When Be3CoNi2 [P-3m1] is calculated with DFT-r2SCAN, the r2SCAN electron-phonon resistivity at room temperature in the lowest-resistivity direction is 3.79 μΩ cm, the ρ_max/ρ_min over crystal directions in r2SCAN is 1.82, the electrical resistivity due to phonon scattering at 77 K, calculated with Ziman's formula and the r2SCAN functional is 0.32 μΩ cm, the phonon-limited temperature coefficient of resistivity α (r2SCAN, 300 K) is 0.451 % per K, the Drude momentum relaxation time at room temperature calculated with r²SCAN is 48.5 fs and the plasma energy ħω_p (r2SCAN) is 4.76 eV.